Computed values

Formula & Functional & Remark & log₁₀(doping limit/cm⁻³) \\
\hline
SnS, doped with 10^19.85 cm⁻³ Na, grown at 450 °C with anion share 1 & our DFT code (r2SCAN) & in holes, at the solubility limit & 20.40 \\
GaP doped to 10^17.7 cm⁻³ with beryllium, grown at 700 °C in 10^−2 bar of hydrogen with the anion chemical potential a fraction 0.45 of the way from the anion-poor to the anion-rich limit, and subsequently annealed at 500 °C & VASP (PBEsol with hybrid band edges) & in holes, at the solubility limit & 18.66 \\